Simulation summary

[r²SCAN with HSE06 band edges] rock-salt MgSe (space group Fm-3m), Br on Se's site, in the growth that favours it most (remark: further charges may be stable): defect formation energy at mid-gap = -0.52 eV